Ga4Al3Sb7 (R3), neutral Ga vacancy (site 1 of 2), 28-site supercell, all Δμ = 0 relative to the elemental phases / LDA (remark: doubtful: it includes the strain energy of another functional's geometry) / defect formation energy: 2.6 eV
Sr2CuP2O8 (C2/m), neutral O self-interstitial, 26-site supercell, all Δμ = 0 relative to the elemental phases / r²SCAN+D3(BJ) (remark: not the ground state; doubtful: it includes the strain energy of another functional's geometry) / defect formation energy: 1.7 eV
InAlP2 (I-42d), neutral In vacancy, In-rich limit / r²SCAN+rVV10 / defect formation energy: 4.9 eV
AgCrTiS4 (I212121), neutral Ag vacancy, Ag-rich / r²SCAN / defect formation energy: 0.6 eV
Sr3MoN4 (C2/c), neutral Sr vacancy, 8f site at (0.19, 0.47, 0.8), Sr-rich conditions / r²SCAN / defect formation energy: 5.6 eV
TaWMo2N4 (P-3m1), neutral Ta vacancy, 32-site supercell, all Δμ = 0 relative to the elemental phases / PET-OMat-S (machine-learned potential) / defect formation energy: 0.6 eV
MoPt9Cu2 (P4/mmm), neutral Mo vacancy, 48-site supercell, all Δμ = 0 relative to the elemental phases / OFR2 (remark: doubtful: it includes the strain energy of another functional's geometry) / defect formation energy: 1.4 eV
Hg2SSe (P3m1), neutral Hg vacancy (next to 1 S and 3 Se), 36-atom cell, from the pure elements / r²SCAN / defect formation energy: 2.1 eV